DFT results

Formula  Space group  System  Method  Remark  Result
Mg2Pd3Sn  Cmmm  -  r2SCAN meta-GGA  -  elastic constant C44 66.7 GPa; elastic constant C55 59.2 GPa; elastic constant C66 22.3 GPa
CdSe  -  thin film exposing the (10-10) face, about 11 Å thick, with tellurium in place of the outermost selenium  HSE06@PBE  -  ionization energy 5.52 eV
beta-LaB5O9  -  -  r2SCAN meta-GGA  -  average on-site harmonic force constant for lanthanum 173 N/m; average on-site harmonic force constant for boron 605 N/m; average on-site harmonic force constant for oxygen 426 N/m
Mn4AsPo2  I4/mmm  -  r2SCAN with spin-orbit coupling, self-consistent  -  K (self-consistent r2SCAN+SOC) 5.40 MJ/m³; MAE per magnetic atom (r2SCAN, self-consistent) 1.512 meV
Al0.889In0.111As  F-43m  configurationally random alloy  r2SCAN+rVV10  -  mean first-shell distance R for In–As pairs 2.60 Å; mean first-shell distance R for Al–As pairs 2.46 Å
monoclinic NaSbS2  C2/c  -  r2SCAN + spin-orbit coupling  -  intrinsic Seebeck coefficient at 600 K with DOS scattering 765 uV/K; intrinsic Seebeck coefficient at 900 K with DOS scattering 475 uV/K
La6Y5Sc  Immm  -  r2SCAN meta-GGA  metallic, and in good metals electrons carry most of the heat  ratio of bulk modulus to shear modulus 1.62; speed of longitudinal sound waves 3.32 km/s; speed of sound (transverse waves) 1.94 km/s; Debye sound velocity vD 2.15 km/s; Debye temperature θD 196 K; theoretical minimum κL 0.38 W/(m K)
CaPd4Si2  P42/mnm  -  r2SCAN meta-GGA  -  K0 142 GPa
BaPd2Sn2  C2/m  -  r2SCAN meta-GGA  -  unscreened plasma energy of the conduction electrons 4.35 eV; minimum unscreened ħω_p over polarizations 3.94 eV; lowest volume plasmon energy Ep 11.09 eV; −Re(ε)/Im(ε) at a wavelength of 633 nm 0.44; solar absorptance of an opaque sample 43 %; luminous transmittance T_lum for a 10 nm thin film 41 %
Y2MgTe4  Fd-3m  -  r2SCAN+rVV10  -  cell volume per atom 34.7 Å^3/atom
zinc-blende BN  -  B vacancy defect neighboring Mg at the B position  HSE06 hybrid DFT  Mg_B–v_B(0) can rearrange into a lower defect; Mg_B–v_B can rearrange into a lower defect  total spin moment for q = 0 2 μB
Mn6Zn2CN  P4/mmm  -  r2SCAN meta-GGA  -  d ln μ/d ln V of the magnetic moment μ 0.73; bulk modulus of elasticity 117 GPa
HgPd2Te6  R-3  -  r2SCAN+rVV10  -  energy cost of exfoliation per unit area (ΔE_exf) 41.9 meV/Å^2; exfoliation energy E_exf (dispersion term omitted) 24.6 meV/Å^2
CuCo4FeSe8  F-43m  -  HSE06 hybrid DFT  -  calculated direct gap Eg^dir 1.12 eV
Ca3Mn2N4  Pnna  -  HSE06 hybrid DFT  -  calculated E_gap 1.33 eV
Hf4CoAu  P4/mmm  -  r2SCAN meta-GGA  -  cell volume per atom 19.0 Å^3/atom